At the r²SCAN+rVV10 level, a-Si–N (63 at.% Si and 37 at.% N, mass density 2.671 g cm⁻³) (remark: a learned potential made the glass) shows a Young's modulus E of 179.336 GPa, an average coordination number Z of 3.627, a mean bond length ⟨d⟩ of 1.986 Å, an energy of formation ΔEf of -0.544 eV per atom and a hydrostatic pressure P of -1.188 GPa.

According to r2SCAN, Hf8C2O (C2/m) has an elastic modulus of 217 GPa, a Poisson's ratio of 0.27, a mass per unit volume of 12.8 g/cm³ and a hydrostatic bulk modulus of 154 GPa.

At the r2SCAN level, Cr5Si (Cmmm) shows an elastic modulus of 233 GPa.